Within r²SCAN, Ca2Co2Ge2N in C2/m, no. 12 is found to have an electric field gradient (EFG) V_zz at nitrogen nuclei of -2.13 ×10²¹ V/m², an EFG asymmetry (N) of 0.53, a magnitude of the N quadrupole coupling constant of 1.05 MHz and a max. NQR freq. (N) of 0.930 MHz.
Within r²SCAN, La2YPt9 in R-3m, no. 166 is found to have an electric field gradient (EFG) V_zz at yttrium nuclei of 11.4 ×10²¹ V/m² and an EFG asymmetry (Y) of 0.00.
Nb5Si3B in P63/mcm was studied in r²SCAN, where its electric field gradient (EFG) V_zz at silicon nuclei equals 3.68 ×10²¹ V/m², its EFG asymmetry (Si) equals 0.82, its electric field gradient (EFG) V_zz at boron nuclei equals 0.63 ×10²¹ V/m², its EFG asymmetry (B) equals 0.00, its magnitude of the B quadrupole coupling constant equals 0.620 MHz and its max. NQR freq. (B) equals 0.310 MHz.
Within r²SCAN+rVV10, MnPSe3 in C2/m is found to have an electric field gradient (EFG) V_zz at manganese nuclei of -1.13 ×10²¹ V/m², an EFG asymmetry (Mn) of 0.06, a magnitude of the Mn quadrupole coupling constant of 9.01 MHz, a max. NQR freq. (Mn) of 2.70 MHz, an electric field gradient (EFG) V_zz at phosphorus nuclei of -0.35 ×10²¹ V/m² and an EFG asymmetry (P) of 0.07.
Na4Ag3BaF12 in Im-3, no. 204 was studied in r²SCAN, where its electric field gradient (EFG) V_zz at sodium nuclei equals 0.129 ×10²¹ V/m², its EFG asymmetry (Na) equals 0.00, its magnitude of the Na quadrupole coupling constant equals 0.323 MHz, its max. NQR freq. (Na) equals 0.162 MHz, its electric field gradient (EFG) V_zz at silver nuclei equals 5.92 ×10²¹ V/m² and its EFG asymmetry (Ag) equals 0.83.
Within r²SCAN, Hf3Zn4Ga2 in C2/m, no. 12 is found to have an electric field gradient (EFG) V_zz at gallium nuclei of 4.46 ×10²¹ V/m², an EFG asymmetry (Ga) of 0.02, a magnitude of the Ga quadrupole coupling constant of 18.4 MHz and a max. NQR freq. (Ga) of 9.22 MHz.
Within r²SCAN+rVV10, Y4ZrSb5 in I4/mmm is found to have an electric field gradient (EFG) V_zz at zirconium nuclei of -5.35 ×10²¹ V/m², an EFG asymmetry (Zr) of 0.00, a magnitude of the Zr quadrupole coupling constant of 22.8 MHz and a max. NQR freq. (Zr) of 6.83 MHz.
Fe2(SeO4)3 in R-3 was studied in r²SCAN+U, where its electric field gradient (EFG) V_zz at selenium nuclei equals 2.36 ×10²¹ V/m² and its EFG asymmetry (Se) equals 0.90.
Ag3SeAt in P2_1, no. 4 was studied in r²SCAN+rVV10, where its electric field gradient (EFG) V_zz at selenium nuclei equals -9.13 ×10²¹ V/m², its EFG asymmetry (Se) equals 0.56, its electric field gradient (EFG) V_zz at astatine nuclei equals 20.3 ×10²¹ V/m² and its EFG asymmetry (At) equals 0.77.
Within r²SCAN, Sc5Hf2Zr5 in P-1, no. 2 is found to have an electric field gradient (EFG) V_zz at hafnium nuclei of 7.55 ×10²¹ V/m², an EFG asymmetry (Hf) of 0.31, a magnitude of the Hf quadrupole coupling constant of 615 MHz and a max. NQR freq. (Hf) of 130 MHz.
Within r²SCAN, Ti6In2Ge in P-62m, no. 189 is found to have an electric field gradient (EFG) V_zz at indium nuclei of 17.9 ×10²¹ V/m², an EFG asymmetry (In) of 0.03, a magnitude of the In quadrupole coupling constant of 335 MHz, a max. NQR freq. (In) of 55.8 MHz, an electric field gradient (EFG) V_zz at germanium nuclei of -1.25 ×10²¹ V/m² and an EFG asymmetry (Ge) of 0.67.
AgZn2AlSe4 in I-42m was studied in r²SCAN, where its electric field gradient (EFG) V_zz at aluminum nuclei equals -0.65 ×10²¹ V/m², its EFG asymmetry (Al) equals 0.00, its magnitude of the Al quadrupole coupling constant equals 2.32 MHz, its max. NQR freq. (Al) equals 0.696 MHz, its electric field gradient (EFG) V_zz at selenium nuclei equals -10.2 ×10²¹ V/m² and its EFG asymmetry (Se) equals 0.28.
Ca6RuGa2 in P-62m was studied in r²SCAN, where its electric field gradient (EFG) V_zz at ruthenium nuclei equals -0.28 ×10²¹ V/m², its EFG asymmetry (Ru) equals 0.00, its magnitude of the Ru quadrupole coupling constant equals 3.08 MHz, its max. NQR freq. (Ru) equals 0.923 MHz, its electric field gradient (EFG) V_zz at gallium nuclei equals 7.86 ×10²¹ V/m² and its EFG asymmetry (Ga) equals 0.00.
Within r²SCAN, Ba2Pt3AuZn4 in P-4m2, no. 115 is found to have an electric field gradient (EFG) V_zz at barium nuclei of 1.89 ×10²¹ V/m², an EFG asymmetry (Ba) of 0.64, a magnitude of the Ba quadrupole coupling constant of 10.8 MHz and a max. NQR freq. (Ba) of 5.75 MHz.
Within r²SCAN+U, K4MnNp3O12 in Im-3m, no. 229 is found to have an electric field gradient (EFG) V_zz at potassium nuclei of -0.166 ×10²¹ V/m², an EFG asymmetry (K) of 0.00, a magnitude of the K quadrupole coupling constant of 0.243 MHz, a max. NQR freq. (K) of 0.121 MHz and an electric field gradient (EFG) V_zz at manganese nuclei of 0.00 ×10²¹ V/m².
RbSb2 in C2/m, no. 12 was studied in r²SCAN+rVV10, where its electric field gradient (EFG) V_zz at rubidium nuclei equals -3.46 ×10²¹ V/m², its EFG asymmetry (Rb) equals 0.44, its magnitude of the Rb quadrupole coupling constant equals 11.2 MHz and its max. NQR freq. (Rb) equals 5.77 MHz.
Sc2Ti2Ge2C in I4/mmm, no. 139 was studied in r²SCAN, where its electric field gradient (EFG) V_zz at carbon nuclei equals 1.35 ×10²¹ V/m² and its EFG asymmetry (C) equals 0.00.
PbCr3(BO3)4 in R32 was studied in r²SCAN+U, where its electric field gradient (EFG) V_zz at lead nuclei equals -6.70 ×10²¹ V/m², its EFG asymmetry (Pb) equals 0.00, its electric field gradient (EFG) V_zz at chromium nuclei equals 1.24 ×10²¹ V/m², its EFG asymmetry (Cr) equals 0.15, its magnitude of the Cr quadrupole coupling constant equals 4.50 MHz and its max. NQR freq. (Cr) equals 2.26 MHz.
CsNaZn3O4 in Cm was studied in r²SCAN, where its electric field gradient (EFG) V_zz at cesium nuclei equals -5.55 ×10²¹ V/m², its EFG asymmetry (Cs) equals 0.43, its magnitude of the Cs quadrupole coupling constant equals 0.460 MHz, its max. NQR freq. (Cs) equals 0.097 MHz, its electric field gradient (EFG) V_zz at sodium nuclei equals 2.33 ×10²¹ V/m² and its EFG asymmetry (Na) equals 0.21.
BaSrMg2 in P4/mmm, no. 123 was studied in r²SCAN, where its electric field gradient (EFG) V_zz at barium nuclei equals -1.76 ×10²¹ V/m², its EFG asymmetry (Ba) equals 0.00, its magnitude of the Ba quadrupole coupling constant equals 10.0 MHz, its max. NQR freq. (Ba) equals 5.02 MHz, its electric field gradient (EFG) V_zz at strontium nuclei equals 1.08 ×10²¹ V/m² and its EFG asymmetry (Sr) equals 0.00.
Ca2AuSn in P4/mmm, no. 123 was studied in r²SCAN, where its electric field gradient (EFG) V_zz at calcium nuclei equals -0.66 ×10²¹ V/m², its EFG asymmetry (Ca) equals 0.00, its magnitude of the Ca quadrupole coupling constant equals 0.653 MHz, its max. NQR freq. (Ca) equals 0.140 MHz, its electric field gradient (EFG) V_zz at tin nuclei equals -22.4 ×10²¹ V/m² and its EFG asymmetry (Sn) equals 0.00.
Within r²SCAN, Na3AmV2O8 in P21/c is found to have an electric field gradient (EFG) V_zz at vanadium nuclei of 0.84 ×10²¹ V/m², an EFG asymmetry (V) of 0.99, a magnitude of the V quadrupole coupling constant of 1.05 MHz and a max. NQR freq. (V) of 0.202 MHz.
Within r²SCAN, Ta4FeNi in P4/mcc is found to have an electric field gradient (EFG) V_zz at tantalum nuclei of 8.94 ×10²¹ V/m², an EFG asymmetry (Ta) of 0.67, a magnitude of the Ta quadrupole coupling constant of 685 MHz, a max. NQR freq. (Ta) of 140 MHz, an electric field gradient (EFG) V_zz at iron nuclei of 0.29 ×10²¹ V/m² and an EFG asymmetry (Fe) of 0.00.
BaPdIn in P213 was studied in r²SCAN, where its electric field gradient (EFG) V_zz at barium nuclei equals 0.26 ×10²¹ V/m², its EFG asymmetry (Ba) equals 0.00, its magnitude of the Ba quadrupole coupling constant equals 1.47 MHz, its max. NQR freq. (Ba) equals 0.737 MHz, its electric field gradient (EFG) V_zz at palladium nuclei equals 9.61 ×10²¹ V/m² and its EFG asymmetry (Pd) equals 0.00.
Within r²SCAN+rVV10, C18H28CoN14O2S2 in P-1, no. 2 is found to have an electric field gradient (EFG) V_zz at cobalt nuclei of 12.1 ×10²¹ V/m², an EFG asymmetry (Co) of 0.13, a magnitude of the Co quadrupole coupling constant of 123 MHz, a max. NQR freq. (Co) of 26.2 MHz, an electric field gradient (EFG) V_zz at oxygen nuclei of -14.2 ×10²¹ V/m² and an EFG asymmetry (O) of 0.84.
Cs3NaSb2 in C2/c was studied in r²SCAN+rVV10, where its electric field gradient (EFG) V_zz at sodium nuclei equals 1.28 ×10²¹ V/m², its EFG asymmetry (Na) equals 0.21, its magnitude of the Na quadrupole coupling constant equals 3.21 MHz, its max. NQR freq. (Na) equals 1.62 MHz, its electric field gradient (EFG) V_zz at antimony nuclei equals 43.8 ×10²¹ V/m² and its EFG asymmetry (Sb) equals 0.18.
La4ZnGaO in Cmcm, no. 63 was studied in r²SCAN, where its electric field gradient (EFG) V_zz at zinc nuclei equals 7.84 ×10²¹ V/m², its EFG asymmetry (Zn) equals 0.00, its magnitude of the Zn quadrupole coupling constant equals 23.1 MHz, its max. NQR freq. (Zn) equals 6.94 MHz, its electric field gradient (EFG) V_zz at gallium nuclei equals 3.43 ×10²¹ V/m² and its EFG asymmetry (Ga) equals 0.01.
Within r²SCAN, Ba2Pd3InSn4 in P-4m2, no. 115 is found to have an electric field gradient (EFG) V_zz at barium nuclei of 4.32 ×10²¹ V/m², an EFG asymmetry (Ba) of 0.89, a magnitude of the Ba quadrupole coupling constant of 24.7 MHz, a max. NQR freq. (Ba) of 13.9 MHz, an electric field gradient (EFG) V_zz at indium nuclei of -6.77 ×10²¹ V/m² and an EFG asymmetry (In) of 0.00.
Within r²SCAN+U, Ba3Bi2FeO9 in P-3m1, no. 164 is found to have an electric field gradient (EFG) V_zz at bismuth nuclei of 1.29 ×10²¹ V/m², an EFG asymmetry (Bi) of 0.06, a magnitude of the Bi quadrupole coupling constant of 13.2 MHz, a max. NQR freq. (Bi) of 2.20 MHz, an electric field gradient (EFG) V_zz at iron nuclei of 0.60 ×10²¹ V/m² and an EFG asymmetry (Fe) of 0.37.
Within r²SCAN, Ga2Al in C2/m is found to have an electric field gradient (EFG) V_zz at gallium nuclei of -5.49 ×10²¹ V/m², an EFG asymmetry (Ga) of 0.05, a magnitude of the Ga quadrupole coupling constant of 22.7 MHz, a max. NQR freq. (Ga) of 11.4 MHz, an electric field gradient (EFG) V_zz at aluminum nuclei of 0.26 ×10²¹ V/m² and an EFG asymmetry (Al) of 0.47.
Within r²SCAN+rVV10, Ca2Ag2US6 in C2/m, no. 12 is found to have an electric field gradient (EFG) V_zz at silver nuclei of -9.67 ×10²¹ V/m², an EFG asymmetry (Ag) of 0.63, an electric field gradient (EFG) V_zz at calcium nuclei of 1.19 ×10²¹ V/m², an EFG asymmetry (Ca) of 0.55, a magnitude of the Ca quadrupole coupling constant of 1.17 MHz and a max. NQR freq. (Ca) of 0.243 MHz.
Within r²SCAN+rVV10, BaAg8Te6 in R-3, no. 148 is found to have an electric field gradient (EFG) V_zz at barium nuclei of -3.90 ×10²¹ V/m², an EFG asymmetry (Ba) of 0.00, a magnitude of the Ba quadrupole coupling constant of 22.3 MHz, a max. NQR freq. (Ba) of 11.1 MHz, an electric field gradient (EFG) V_zz at tellurium nuclei of -17.7 ×10²¹ V/m² and an EFG asymmetry (Te) of 0.25.